Calculated properties

We ran DFT-PBEsol on KIrS₂ in P3̄m1, trigonal and found that its lowest optical phonon at the zone centre (negative if imaginary) is 98.94 cm⁻¹, its mean electronic relative permittivity is 8.866 and its long-wavelength refractive index (mean over directions) is 2.978.